crystal & symmetry & case & theory & remark & result \\
\hline
Sc$_{3}$TaNb$_{2}$C$_{6}$ & No. 12 & - & r2SCAN & - & Sc 3d PDOS at E$_{F}$ (states/eV/Sc atom) 0.082; Ta 5d PDOS at E$_{F}$ (states/eV/Ta atom) 0.097; Nb 4d PDOS at E$_{F}$ (states/eV/Nb atom) 0.13; C 2p PDOS at E$_{F}$ (states/eV/C atom) 0.15 \\
orthorhombic perovskite YGaO$_{3}$ & - & - & r2SCAN & - & average volume per atom 11.0 Å³ per atom \\
CuV$_{8}$O$_{20}$ & No. 38 & - & r2SCAN & the magnetic order is undecided & energy advantage of parallel spin alignment over the best alternative arrangement 1 meV per magnetic atom \\
ruthenium monosilicide (RuSi) & No. 216 & - & PBEsol+DMFT & - & maximum dynamically screened moment of a d shell in the paramagnetic state 0.000 Bohr magnetons; maximum equal-time d-shell moment 1.399 Bohr magnetons \\
Ca3Si2O7 & P21/c & (010) surface, ending in Ca over Ca, Ca and 3 O, from the bulk band edges & HSE06 & - & E$_{vac}$ − E$_{VBM}$ 6.12 eV \\
Ru$_{4}$IrPdGe$_{2}$ & No. 115 & on the lattice of Fe4IrPdGe2 & HSE06 & doubtful: it relaxed to a cell whose proportions differ from the given one's by over 8% & calculated bandgap 0.00 eV \\
HgCdTe$_{2}$ & No. 115 & negative charge carriers (e⁻) & HSE06 + SOC & - & thermoelectric power at 900 K and a carrier density of 1e+18 cm⁻³ -222 μV K⁻¹; thermoelectric power at 900 K and a carrier density of 1e+19 cm⁻³ -122 μV K⁻¹ \\
K2PdPuO6 & I4/mmm & - & r2SCAN & - & magnetic moment per atom 0.10 μB per atom \\